Calculated properties

Pd2S3 (Cmcm) | r²SCAN+rVV10 | conduction-band effective mass: 0.89 m_e